When GaBa3N3 (P6_3/m) is calculated with r²SCAN's bands fitted to HSE06's (with spin-orbit coupling), the HSE06+SOC band gap of the bands used is 1.20 eV.
When CuPt-ordered Ga0.5Al0.5As is calculated with r²SCAN's bands fitted to HSE06's (with spin-orbit coupling), the HSE06+SOC band gap of the bands used is 1.58 eV.
We ran r²SCAN's bands fitted to HSE06's (with spin-orbit coupling) on copper antimony ditelluride (Pnma) (temperature: 300, bands: hse06, carriers: holes, doping: 19) and found that its HSE06+SOC band gap of the bands used is 0.67 eV.